Simulation summary

Q: What does r²SCAN give for Ba2CaAg3Sn4 [P-4m2]?
A: The states at the Fermi level is 0.61 per eV per atom.

Task: estimate the r²SCAN result for LaCuSiN [P4/nmm].
Answer: states at the Fermi level 0.23 per eV per atom

Task: estimate the r²SCAN result for Y7Ag3 [P63mc].
Answer: states at the Fermi level 0.85 per eV per atom

Q: What does r²SCAN give for AgRhSnS3 [Cmcm]?
A: The states at the Fermi level is 0.15 per eV per atom.

Task: estimate the r²SCAN result for BaAg3F12 [R-3c].
Answer: states at the Fermi level 0.60 per eV per atom

Q: What does r²SCAN give for Sc8Cu2In [C2/m]?
A: The states at the Fermi level is 0.64 per eV per atom.

Task: estimate the r²SCAN result for Ba4Hg3Tl [I4/mmm].
Answer: states at the Fermi level 0.70 per eV per atom

Q: What does r²SCAN give for La2Mg16Pd [R3m]?
A: The states at the Fermi level is 0.56 per eV per atom.

Task: estimate the r²SCAN+rVV10 result for CaBi2 [Cmcm].
Answer: states at the Fermi level 0.29 per eV per atom

Task: estimate the r²SCAN result for YCo2Al8 [Pbam].
Answer: states at the Fermi level 0.35 per eV per atom

Task: estimate the r²SCAN result for La2Co3Ge [R-3m].
Answer: states at the Fermi level 0.60 per eV per atom

Task: estimate the r²SCAN result for FeIr4CuGa2 [P4/mmm].
Answer: states at the Fermi level 0.39 per eV per atom

Q: What does r²SCAN give for beta-SrSi2?
A: The states at the Fermi level is 0.28 per eV per atom.

Q: What does r²SCAN give for YbPd2Si2 [I4/mmm]?
A: The states at the Fermi level is 0.97 per eV per atom.

Q: What does r²SCAN+rVV10 give for Ga2SnBi2 [P4/mbm]?
A: The states at the Fermi level is 0.48 per eV per atom.

Task: estimate the r²SCAN result for NiPd5Al2 [Pbam].
Answer: states at the Fermi level 0.49 per eV per atom